Computed values

We ran DFT-r2SCAN on Ba₂Au₃Sn₅ (C2/c) and found that its computed SOC-corrected band gap is 0.00 eV.